Simulation summary

Co1 Pd5 Ti6 (C2/m, No. 12) by r²SCAN -> magnetic moment 0.00 μB/formula unit
As4 Na8 V1 (Fd-3m, No. 227) by r²SCAN -> magnetic moment 1.00 μB/formula unit
Mo1 S8 W3 (P-6m2, No. 187) by r²SCAN+rVV10 -> magnetic moment 0.00 μB/formula unit
Ge2 Hf1 O8 Zr1 (I-4, No. 82) by GGA-PBEsol -> magnetic moment 0.00 μB/formula unit
Heusler ZnCo2Ge by PW91 -> magnetic moment 0.39 μB/formula unit
Fe3 Ni1 Si4 (R3, No. 146) by GAM -> magnetic moment 2.29 μB/formula unit
SrCaLaBiO6 (Pc) by HSE -> magnetic moment 0.00 μB/formula unit
Be2 C2 Ti1 (P-3m1, No. 164) by r²SCAN -> magnetic moment 0.00 μB/formula unit
TaCo (Pm-3m) by GGA-PBEsol (remark: not the ground state) -> magnetic moment 1.58 μB/formula unit
LuZrHgIn5 (P4/mmm) by r²SCAN -> magnetic moment 0.00 μB/formula unit
manganese(II) selenide (P-3m1, No. 164) by rev-vdW-DF2 -> magnetic moment 0.00 μB/formula unit
Bi1 Rb1 Tl2 (Fm-3m, No. 225) by r²SCAN+rVV10 -> magnetic moment 0.00 μB/formula unit
C3 Ga2 Hg2 Nb6 (P-3m1, No. 164) by r²SCAN+rVV10 -> magnetic moment 0.00 μB/formula unit
Ga2 S1 Se1 (P-3m1, No. 164) by r²SCAN+rVV10 -> magnetic moment 0.00 μB/formula unit
Al2 F8 Sr1 (Cmmm, No. 65) by r²SCAN+rVV10 -> magnetic moment 0.00 μB/formula unit
Hf1 Mg2 N6 Zr3 (P3m1, No. 156) by r²SCAN -> magnetic moment 0.00 μB/formula unit
Al1 Co2 Sc1 (Fm-3m, No. 225) by r²SCAN -> magnetic moment 0.00 μB/formula unit
Hg1 Se2 Ta14 Te2 (P-4m2, No. 115) by r²SCAN+rVV10 -> magnetic moment 0.00 μB/formula unit
YSiTe3 (P-31m) by r²SCAN+rVV10 -> magnetic moment 0.00 μB/formula unit
triiron tetrasulfide (P6_3/m, No. 176) by SCAN+rVV10 (remark: another spin order may be lower) -> magnetic moment 10.52 μB/formula unit
Ba6 O1 Si2 (P2_1/c, No. 14) by r²SCAN -> magnetic moment 0.00 μB/formula unit
rock salt chromium mononitride (Fm-3m, No. 225) by HSE03 (remark: not the ground state) -> magnetic moment 2.97 μB/formula unit
Ga3 Mn5 Ni1 (C2/m, No. 12) by GGA-PBE -> magnetic moment 10.49 μB/formula unit
Cr1 Hf1 N3 Zr1 (P3m1, No. 156) by LDA -> magnetic moment 0.00 μB/formula unit
Mn17 Sc2 (P1, No. 1) by r²SCAN -> magnetic moment 0.00 μB/formula unit
La1 Mg3 S6 Sb5 Se6 (Cm, No. 8) by r²SCANh -> magnetic moment 0.00 μB/formula unit
F6 Na2 Pu1 (P-3, No. 147) by HSE -> magnetic moment 4.00 μB/formula unit
Ag1 Al5 Co1 (R3m, No. 160) by r²SCAN (remark: doubtful: two programs disagree under PBEsol; another spin order may be lower) -> magnetic moment 0.93 μB/formula unit
Cr1 Pd1 Se4 (P2/m, No. 10) by vdW-DF-cx (remark: another spin order may be lower) -> magnetic moment 2.46 μB/formula unit
Cl4 Mo1 O1 Tl1 (C2, No. 5) by r²SCAN50 (remark: another spin order may be lower) -> magnetic moment 1.00 μB/formula unit
C4 Hg2 Sc2 Ta3 (P-3m1, No. 164) by r²SCAN -> magnetic moment 0.00 μB/formula unit
Mn1 O6 Sn1 Ti2 (R3, No. 146) by r²SCAN (remark: another spin order may be lower) -> magnetic moment 5.0 μB/formula unit